DFT results

Crystal & Symmetry & Theory & Log moment slope with log volume & Hydrostatic bulk modulus [GPa] \\
\hline
V5IrPt4 & P4/mmm & r²SCAN & 5.51 & 226 \\
MoFe$_{4}$Ru & F$\bar{4}$3m & r²SCAN & 1.37 & 187 \\
Mn2Co3IrAl2 & P-4m2 & r²SCAN & 0.78 & 200 \\
SrNi3Au2 & P6/mmm & r²SCAN & 2.27 & 109 \\
Ti$_{5}$WIn$_{2}$ & I4/mmm & r²SCAN & 1.17 & 127 \\
CuNi$_{4}$InSe$_{8}$ & F$\bar{4}$3m & r²SCAN & 0.71 & 80.7 \\
Ti6IrBi & Pm-3 & r²SCAN & 9.12 & 140 \\
ZrNi$_{4}$Sb & F$\bar{4}$3m & r²SCAN & 1.09 & 177 \\
Ti$_{2}$VMo$_{6}$ & C2/m & r²SCAN & 16.7 & 217 \\